Computed values

| Compound | Space group | Theory | Result |
|---|---|---|---|
| NaO6Sc2U | R3 | r2SCAN+U | absolute value of the spin moment μ_S at the U site (SOC included) 0.83 μ_B; total spin magnetic moment with spin-orbit coupling 0.93 μB per formula unit |
| AgAuMgTi | F-43m | r²SCAN | absolute value of the spin moment μ_S at the Ti site (SOC included) 0.46 μ_B |
| B2Ru3Yb | P6/mmm | r²SCAN | absolute value of the spin moment μ_S at the Yb site (SOC included) 0.32 μ_B; total spin magnetic moment with spin-orbit coupling 0.58 μB per formula unit |
| CsF6U | R-3 | r2SCAN+U | absolute value of the spin moment μ_S at the U site (SOC included) 0.82 μ_B; total spin magnetic moment with spin-orbit coupling 0.94 μB per formula unit |
| Cs4AcU3Se8 | R-3m | r2SCAN+rVV10 | absolute value of the spin moment μ_S at the U site (SOC included) 2.56 μ_B; total spin magnetic moment with spin-orbit coupling 8.67 μB per formula unit |
| F6FeTl3 | P21/c | r2SCAN+U | absolute value of the spin moment μ_S at the Fe site (SOC included) 4.08 μ_B |
| Hf4CoNi | I422 | r²SCAN | absolute value of the spin moment μ_S at the Co site (SOC included) 0.83 μ_B; total spin magnetic moment with spin-orbit coupling 1.08 μB per formula unit |
| Au2MnPd3 | Cmmm | r²SCAN | absolute value of the spin moment μ_S at the Mn site (SOC included) 4.27 μ_B; absolute value of the spin moment μ_S at the Pd site (SOC included) 0.16 μ_B; total spin magnetic moment with spin-orbit coupling 4.92 μB per formula unit |
| CuO10Te2V2 | P-1 | r²SCAN | absolute value of the spin moment μ_S at the Cu site (SOC included) 0.67 μ_B |
| GdCI | C2/m | r2SCAN+rVV10 | absolute value of the spin moment μ_S at the Gd site (SOC included) 6.90 μ_B |
| Bi4Co6O19 | R3 | r2SCAN+U | absolute value of the spin moment μ_S at the Co site (SOC included) 0.87 μ_B; total spin magnetic moment with spin-orbit coupling 8.00 μB per formula unit |
| CuTa2F12 | P-1 | r2SCAN+U+rVV10 | absolute value of the spin moment μ_S at the Cu site (SOC included) 0.83 μ_B; total spin magnetic moment with spin-orbit coupling 1.00 μB per formula unit |
| CoCsI4Li | P21/m | r2SCAN+U+rVV10 | absolute value of the spin moment μ_S at the Co site (SOC included) 2.56 μ_B |
| Fe2PoBr8 | C2/m | r2SCAN+U+rVV10 | absolute value of the spin moment μ_S at the Fe site (SOC included) 3.49 μ_B |
| B2 YIr | Pm-3m | r²SCAN | absolute value of the spin moment μ_S at the Ir site (SOC included) 0.18 μ_B |
| Ni3Pt2Rh3 | Pmmm | r²SCAN | absolute value of the spin moment μ_S at the Ni site (SOC included) 0.95 μ_B; absolute value of the spin moment μ_S at the Rh site (SOC included) 0.77 μ_B; absolute value of the spin moment μ_S at the Pt site (SOC included) 0.36 μ_B; total spin magnetic moment with spin-orbit coupling 5.55 μB per formula unit |
| KO12P3U2 | R-3c | r2SCAN+U | absolute value of the spin moment μ_S at the U site (SOC included) 1.59 μ_B; total spin magnetic moment with spin-orbit coupling 3.79 μB per formula unit |
| HfMnTa | Imma | r²SCAN | absolute value of the spin moment μ_S at the Hf site (SOC included) 0.38 μ_B; absolute value of the spin moment μ_S at the Ta site (SOC included) 0.41 μ_B; absolute value of the spin moment μ_S at the Mn site (SOC included) 2.10 μ_B; total spin magnetic moment with spin-orbit coupling 0.71 μB per formula unit |
| CsPuSnF6 | P1 | r²SCAN | absolute value of the spin moment μ_S at the Pu site (SOC included) 4.18 μ_B; total spin magnetic moment with spin-orbit coupling 4.86 μB per formula unit |
| Ba3FeSb2O9 | C2/m | r2SCAN+U | absolute value of the spin moment μ_S at the Fe site (SOC included) 3.44 μ_B |
| CaMn2MoO12Ra4 | R3m | r2SCAN+U | absolute value of the spin moment μ_S at the Mn site (SOC included) 2.52 μ_B |
| Nb3Fe8Ir | P3m1 | r²SCAN | absolute value of the spin moment μ_S at the Ir site (SOC included) 0.55 μ_B; total spin magnetic moment with spin-orbit coupling 18.26 μB per formula unit |
| CeN4NpRb2 | P2/m | r²SCAN | absolute value of the spin moment μ_S at the Np site (SOC included) 0.98 μ_B |
| CdNpO4 | Cmmm | r²SCAN | absolute value of the spin moment μ_S at the Np site (SOC included) 0.86 μ_B |
| AgCrNpO6 | P-31c | r2SCAN+U | absolute value of the spin moment μ_S at the Ag site (SOC included) 0.40 μ_B; absolute value of the spin moment μ_S at the Cr site (SOC included) 1.76 μ_B; absolute value of the spin moment μ_S at the Np site (SOC included) 1.05 μ_B; absolute value of the spin moment μ_S at the O site (SOC included) 0.18 μ_B; total spin magnetic moment with spin-orbit coupling 1.96 μB per formula unit |
| Bi2Br2MgMnS4 | C2/m | r²SCAN | absolute value of the spin moment μ_S at the Mn site (SOC included) 4.32 μ_B |
| F8H2LiPt | P-1 | r2SCAN+rVV10 | absolute value of the spin moment μ_S at the Pt site (SOC included) 0.28 μ_B; total spin magnetic moment with spin-orbit coupling 0.75 μB per formula unit |
| La2AgIrO6 | R-3 | r²SCAN | absolute value of the spin moment μ_S at the Ir site (SOC included) 0.71 μ_B |
| CrCmPoO6 | P-31c | r²SCAN | absolute value of the spin moment μ_S at the Cr site (SOC included) 2.12 μ_B; size of the spin moment μ_S per curium atom with spin-orbit interaction included 6.23 μ_B |
| Mn3Na3Se8Ta | R-3m | r²SCAN | absolute value of the spin moment μ_S at the Mn site (SOC included) 4.11 μ_B; absolute value of the spin moment μ_S at the Ta site (SOC included) 0.23 μ_B; total spin magnetic moment with spin-orbit coupling 13.00 μB per formula unit |
| I5Np | P-1 | r2SCAN+rVV10 | absolute value of the spin moment μ_S at the Np site (SOC included) 2.88 μ_B |
| TlCdPuTe3 | Cmcm | r2SCAN+rVV10 | absolute value of the spin moment μ_S at the Pu site (SOC included) 4.82 μ_B; total spin magnetic moment with spin-orbit coupling 4.87 μB per formula unit |